Simulation summary

According to r²SCAN, the (100) surface of MgMnCu2S4 in I-42m (5.3 Å film) has a surface energy of 1.03 J/m2.
According to HSE, Y2S3 in P-3m1 has a lowest optical phonon at the zone centre (negative if imaginary) of 91.29 cm⁻¹.
According to r²SCAN+U, ZrMnRbF₇ in Cmcm has a nearest neighbours (Zr–F) of 2.03 Å, a nearest neighbours (Mn–F) of 2.13 Å and a nearest neighbours (Rb–F) of 2.91 Å.
At the PBEsol+DMFT at 600 K with a fixed double counting, paramagnetic level, VTiAs₂ in P2₁/m (double counting: fixed, bands: pbesol, kelvin: 600) shows a paramagnet's gap by DMFT of 0.0 eV, a mass enhancement by DMFT of 1.43, an electronic heat capacity coefficient γ by DMFT, per formula unit of 14.8 mJ/(mol K²), a paramagnet's largest lasting local moment along one axis by DMFT of 0.50 μB and a largest instantaneous local moment along one axis by DMFT of 1.96 μB.